DFT results

CsNaSiF6 in P312; r2SCAN+SOC; spin-orbit-induced spin splitting in the valence band 0.00 meV; SOC-induced conduction-band spin splitting 0.00 meV
BaMg2(PO4)2 in R-3; r2SCAN+SOC; spin-orbit-induced spin splitting in the valence band 0.00 meV; spin-splitting coefficient α_VB 0.00 eV Å; SOC-induced conduction-band spin splitting 0.00 meV; spin-splitting coefficient α_CB 0.00 eV Å
Sn2OF2 in P4_2/nmc; r2SCAN+SOC; spin-orbit-induced spin splitting in the valence band 0.00 meV; spin-splitting coefficient α_VB 0.00 eV Å; SOC-induced conduction-band spin splitting 0.00 meV; spin-splitting coefficient α_CB 0.00 eV Å
Bi3O4F in C2/c; r2SCAN+SOC; spin-orbit-induced spin splitting in the valence band 0.00 meV; spin-splitting coefficient α_VB 0.00 eV Å; SOC-induced conduction-band spin splitting 0.00 meV; spin-splitting coefficient α_CB 0.00 eV Å
C5H9NS2 in P-1; r2SCAN+SOC; spin-orbit-induced spin splitting in the valence band 0.00 meV; spin-splitting coefficient α_VB 0.00 eV Å; SOC-induced conduction-band spin splitting 0.00 meV; spin-splitting coefficient α_CB 0.00 eV Å
BaGaPO in P3m1; r2SCAN+SOC; spin-orbit-induced spin splitting in the valence band 0.00 meV; SOC-induced conduction-band spin splitting 0.00 meV
Tl3SeF in P2_1/m; r2SCAN+SOC; spin-orbit-induced spin splitting in the valence band 0.00 meV; spin-splitting coefficient α_VB 0.00 eV Å; SOC-induced conduction-band spin splitting 0.00 meV; spin-splitting coefficient α_CB 0.00 eV Å
CsRbSiO2S in C2/m; r2SCAN+SOC; spin-orbit-induced spin splitting in the valence band 0.00 meV; spin-splitting coefficient α_VB 0.00 eV Å; SOC-induced conduction-band spin splitting 0.00 meV; spin-splitting coefficient α_CB 0.00 eV Å